First-principles data

Task: estimate the r2SCAN result for corundum-type In2O3 (space group R-3c).
Answer: E(VB) − E(VB−1) 0.00 eV

Q: What does r2SCAN+rVV10 give for C<sub>21</sub>H<sub>12</sub>OS<sub>2</sub> (space group P2/c)?
A: The E(VB) − E(VB−1) is 0.22 eV.

Task: estimate the r2SCAN result for Bi<sub>3</sub>LuO<sub>6</sub> (space group R-3).
Answer: E(VB) − E(VB−1) 0.00 eV

Q: What does r2SCAN+rVV10 give for Cd<sub>2</sub>Cl<sub>9</sub>K<sub>3</sub>Mg (space group P-3m1)?
A: The E(VB) − E(VB−1) is 0.00 eV.